DFT results

Al9In3N2 in P-3m1
functional: DFT-PBEsol
unit cell volume: 242.5 Å³
number of formula units Z: 1

Zr4W in I4/m
functional: PET-OMat-S (machine-learned potential)
unit cell volume: 216.5 Å³
number of formula units Z: 2

MgCoN in Pnma
functional: DFT-PBEsol
unit cell volume: 125.9 Å³
number of formula units Z: 4

LaAl3Br12 in P3121
functional: r2SCAN+rVV10
unit cell volume: 1701 Å³
number of atoms in the cell: 48

Nb3Au in P4/mmm
functional: DFT (r2SCAN)
unit cell volume: 71.14 Å³
number of atoms in the cell: 4

C15H18N2O2 in P1
functional: r2SCAN+rVV10
unit cell volume: 640.8 Å³
number of atoms in the cell: 74
volume per atom: 8.660 Å³

Cs2AgBiCl6 double perovskite in Fm-3m
functional: hybrid DFT (HSE06)
unit cell volume (Z = 4): 1293 Å³

Hf3Si in I-4
functional: MACE-MPA-0 (machine-learned potential)
unit cell volume (32 atoms): 631.6 Å³
volume per atom: 19.74 Å³

antimony(III) sulfide (Sb2S3) in C2/m
functional: PET-OMAD-S+D3(BJ) (machine-learned potential)
remark: doubtful: it relaxed to a cell whose proportions differ from the given one's by over 8%
unit cell volume (20 atoms): 436.1 Å³

β-tellurium trioxide
functional: MACE-MPA-0+D3(BJ) (machine-learned potential)
unit cell volume (hexagonal axes): 283.3 Å³
number of formula units Z: 6

RaRe2O6 in Cmmm
functional: DFT (r2SCAN)
unit cell volume (18 atoms): 253.4 Å³
volume per atom: 14.08 Å³

AgAu3 in I4/mmm
functional: DFT (r2SCAN)
unit cell volume (8 atoms): 139.7 Å³